{"formula": "Ca3Mg3Al4C4O4", "sg": "R-3m", "xc": "HSE06", "magnetic moment per atom [μB/atom]": 0.00}
{"formula": "FeCoNi6", "sg": "Pmm2", "xc": "TPSS", "magnetic moment per atom [μB/atom]": 1.04}
{"formula": "WMo2Cl12", "sg": "P-31m", "xc": "r2SCAN+U+rVV10", "magnetic moment per atom [μB/atom]": 0.00}
{"formula": "NaMnPuBr6", "sg": "P-31c", "xc": "r2SCAN+U+rVV10", "magnetic moment per atom [μB/atom]": 0.00}
{"formula": "Cd3Mn2SeTe4", "sg": "I-4m2", "case": "lattice fixed to that of Cd3Zn2SeTe4", "xc": "r2SCAN+rVV10", "magnetic moment per atom [μB/atom]": 1.00}
{"formula": "BiIrO4", "sg": "C2/c", "xc": "r2SCAN", "magnetic moment per atom [μB/atom]": 0.00}
{"formula": "U4Zr5C9", "sg": "P-3m1", "xc": "r2SCAN", "magnetic moment per atom [μB/atom]": 0.00}
{"formula": "MoBC", "sg": "Cmcm", "xc": "r2SCAN", "magnetic moment per atom [μB/atom]": 0.00}
{"formula": "BiMnO3", "sg": "C2/c", "xc": "r2SCAN+U", "magnetic moment per atom [μB/atom]": 0.80, "experiment": "saturation moment per atom = 0.72 μB (monoclinic perovskite)"}
{"formula": "Au2RuO5", "sg": "Imma", "xc": "r2SCAN", "magnetic moment per atom [μB/atom]": 0.00}
{"formula": "MnIrPtAu", "sg": "Pmmm", "xc": "HSEsol", "magnetic moment per atom [μB/atom]": 0.00}
{"formula": "VSnS4(110) surface", "sg": "Imma", "case": "9.8 Å thin film", "xc": "LDA", "remark": "doubtful", "magnetic moment per atom [μB/atom]": 0.12}
{"formula": "U2RuC2", "sg": "I4/mmm", "xc": "r2SCAN", "magnetic moment per atom [μB/atom]": 0.00}
{"formula": "FeSb2C6O6F12", "sg": "P4/mnc", "xc": "r2SCAN+U+rVV10", "magnetic moment per atom [μB/atom]": 0.00}
{"formula": "LiBa3GaP2H2S", "sg": "Pmm2", "xc": "r2SCAN", "magnetic moment per atom [μB/atom]": 0.00}
{"formula": "Co4Si", "sg": "I4/m", "case": "ferromagnetic (001) sheets with alternating magnetization", "xc": "PBEsol+SOC", "magnetic moment per atom [μB/atom]": 0.00}
{"formula": "CuAlGaO4", "sg": "Imma", "xc": "HSE06", "magnetic moment per atom [μB/atom]": 0.14}
{"formula": "Nb3C2O2", "sg": "R-3m", "xc": "r2SCAN", "magnetic moment per atom [μB/atom]": 0.00}
{"formula": "Sr2Pd2Mn2SiGe3", "sg": "C2", "xc": "HISS", "magnetic moment per atom [μB/atom]": 0.88}
{"formula": "Fe2SBr2", "sg": "Fmm2", "xc": "r2SCAN", "magnetic moment per atom [μB/atom]": 0.00}
{"formula": "Ac2Fe2Ge2C", "sg": "C2/m", "xc": "r2SCAN", "magnetic moment per atom [μB/atom]": 0.00}
{"formula": "LaScAgIn", "sg": "F-43m", "xc": "r2SCAN", "magnetic moment per atom [μB/atom]": 0.00}
{"formula": "TlPbNpCl6", "sg": "P-31c", "xc": "r2SCAN+rVV10", "magnetic moment per atom [μB/atom]": 0.44}
{"formula": "Ti2S3 (titanium sesquisulfide)", "sg": "Cc", "xc": "r2SCAN", "magnetic moment per atom [μB/atom]": 0.00}